First-principles data

Formula & Method & Electron barrier from the lower sheet into the upper [eV] \\
\hline
SbI$_3$/Bi$_2$Te$_3$ bilayer & r2SCAN+rVV10 with HSE06 band edges & 0.976 \\
WTe$_2$/WSi$_2$N$_4$ bilayer & r2SCAN+rVV10 with HSE06 band edges & -0.567 \\
PbO on SnSe & r2SCAN+rVV10 with HSE06 band edges & 1.19 \\
GaS on ZrS3 & r2SCAN+rVV10 with HSE06 band edges & 1.083 \\
Bi$_2$Te$_2$S/GaS bilayer & r2SCAN+rVV10 with HSE06 band edges & -1.38 \\
BN/antimonene bilayer & r2SCAN+rVV10 with HSE06 band edges & 2.27 \\
MoSe$_2$/WS$_2$ bilayer & r2SCAN+rVV10 with HSE06 band edges & -0.0258 \\
ZrSSe on HfS2 & r2SCAN+rVV10 with HSE06 band edges & -0.0775 \\